Task: estimate the SCAN result for Mg2RuZn [#44].
Answer: electronic density of states near the Fermi level (within about 0.2 eV) 0.465 states/eV per atom and Fermi-surface average of v_F 4.772 10⁵ m/s

Q: What does r²SCAN give for cubic perovskite RbPbF3 [#221]?
A: The electric field gradient V_zz at Rb is 0.00 ×10²¹ V/m², the electric field gradient V_zz at Pb is 0.00 ×10²¹ V/m², the electric field gradient V_zz at F is 3.27 ×10²¹ V/m² and the asymmetry parameter of the electric field gradient at F is 0.00.

Q: What does HSE give for CuNb2O6 [I222] (temperature: 300) (remark: without scattering by spins)?
A: The BTE-calculated κ_latt in the direction of easiest heat flow at room temperature (DFT-HSE06) is 9.57 W m⁻¹ K⁻¹, the κ_L,avg (300 K, isotopically pure, BTE, HSE06) is 7.08 W m⁻¹ K⁻¹, the a-axis lattice thermal conductivity at room temperature (BTE, HSE06) is 6.37 W m⁻¹ K⁻¹, the κ_L along b at room temperature (BTE, HSE06) is 9.57 W m⁻¹ K⁻¹ and the HSE06 κ_ph(300 K) along the crystallographic c axis from the Peierls–Boltzmann equation is 5.22 W m⁻¹ K⁻¹.

Q: What does GGA-PBEsol give for ZnPb4S3Se2 [#139]?
A: The electron band mass is 0.33 m_0.